Simulation summary

r2SCAN with HSE06 band edges gives C on O's site in moganite (SiO2) in C2/c (site 8f at 0.21 0.43 0.69, in the growth that favours it most) (remark: further charges may be stable) a formation energy with Fermi level at valence band top (charge -2) of 14.33 eV.